Computed values

Meep, on r²SCAN predicts that cubic O$_{3}$SrV has an extinction ratio of the wire grid at 365 nm of 11.7 dB and a wire-grid polarizer transmittance at 365 nm of 73 %.

Meep, on r²SCAN gives BCo$_{6}$Zr$_{2}$ (Fm$\bar{3}$m) an extinction ratio of the wire grid at 365 nm of 33.3 dB and a wire-grid polarizer transmittance at 365 nm of 69 %.

Meep, on r²SCAN predicts that As$_{3}$Ca$_{2}$Pd$_{6}$ (P$\bar{6}$2m) has an extinction ratio of the wire grid at 365 nm of 19.5 dB and a wire-grid polarizer transmittance at 365 nm of 63 %.

Meep, on r²SCAN with the gap of HSE06 gives half-Heusler RhSbZr an extinction ratio of the wire grid at 365 nm of 48.1 dB and a wire-grid polarizer transmittance at 365 nm of 59 %.